CoSbSe3 (space group Pnma) by r²SCAN+rVV10 -> dE_g/dP -50.0 meV/GPa, calculated hydrostatic deformation potential of the gap (dE_g/dlnV) 2.38 eV, calculated direct band gap deformation potential ∂E_g,dir/∂ln V 1.76 eV, bulk modulus 47.6 GPa
tetragonal F4PbSn by r²SCAN+rVV10 -> dE_g/dP -127 meV/GPa, calculated hydrostatic deformation potential of the gap (dE_g/dlnV) 4.39 eV, calculated direct band gap deformation potential ∂E_g,dir/∂ln V 1.80 eV, bulk modulus 34.6 GPa
trigonal As6Be2Ca3O20Si2Ti (space group P-3c1) by DFT-r2SCAN -> dE_g/dP 4.1 meV/GPa, calculated hydrostatic deformation potential of the gap (dE_g/dlnV) -0.27 eV, calculated direct band gap deformation potential ∂E_g,dir/∂ln V -0.27 eV, bulk modulus 65.7 GPa
monoclinic O9P3Sc (space group Cc) by DFT-r2SCAN -> dE_g/dP 79.1 meV/GPa, calculated hydrostatic deformation potential of the gap (dE_g/dlnV) -3.83 eV, calculated direct band gap deformation potential ∂E_g,dir/∂ln V -3.79 eV, bulk modulus 48.5 GPa
Zr2TiPt4Sb4 (space group I-42m) by DFT-r2SCAN -> dE_g/dP 18.2 meV/GPa, calculated hydrostatic deformation potential of the gap (dE_g/dlnV) -2.30 eV, calculated direct band gap deformation potential ∂E_g,dir/∂ln V -0.98 eV, bulk modulus 127 GPa
orthorhombic CoRb2S2 (space group Ibam) by r²SCAN+rVV10 -> dE_g/dP -25.8 meV/GPa, calculated hydrostatic deformation potential of the gap (dE_g/dlnV) 0.75 eV, calculated direct band gap deformation potential ∂E_g,dir/∂ln V 0.65 eV, logarithmic volume derivative of the magnetic moment 0.20, bulk modulus 28.9 GPa
Sr3Fe2MoO9 (space group C2/m) by r²SCAN+U -> dE_g/dP -18.9 meV/GPa, calculated hydrostatic deformation potential of the gap (dE_g/dlnV) 3.01 eV, calculated direct band gap deformation potential ∂E_g,dir/∂ln V 3.01 eV, logarithmic volume derivative of the magnetic moment 0.09, bulk modulus 159 GPa
MgTiPd2Bi2 (space group I-42d) by DFT-r2SCAN -> dE_g/dP 51.0 meV/GPa, calculated hydrostatic deformation potential of the gap (dE_g/dlnV) -4.86 eV, calculated direct band gap deformation potential ∂E_g,dir/∂ln V -4.86 eV, bulk modulus 95.4 GPa
orthorhombic Mg2S2SeZn (space group Cmc2_1) by DFT-r2SCAN -> dE_g/dP 83.4 meV/GPa, calculated hydrostatic deformation potential of the gap (dE_g/dlnV) -5.12 eV, calculated direct band gap deformation potential ∂E_g,dir/∂ln V -5.12 eV, bulk modulus 61.4 GPa
C12H24CuN10O8 (space group P-1) by r²SCAN+rVV10 -> dE_g/dP -115 meV/GPa, calculated hydrostatic deformation potential of the gap (dE_g/dlnV) 1.99 eV, calculated direct band gap deformation potential ∂E_g,dir/∂ln V 2.00 eV, bulk modulus 17.4 GPa
triclinic C9H11AlO2S (space group P-1) by r²SCAN+rVV10 -> dE_g/dP -186 meV/GPa, calculated hydrostatic deformation potential of the gap (dE_g/dlnV) 1.72 eV, calculated direct band gap deformation potential ∂E_g,dir/∂ln V 1.72 eV, bulk modulus 9.2 GPa
Ba3VO6 (space group Cmc21) by DFT-r2SCAN -> dE_g/dP -8.8 meV/GPa, calculated hydrostatic deformation potential of the gap (dE_g/dlnV) 0.43 eV, calculated direct band gap deformation potential ∂E_g,dir/∂ln V 0.45 eV, logarithmic volume derivative of the magnetic moment 0.10, bulk modulus 49.4 GPa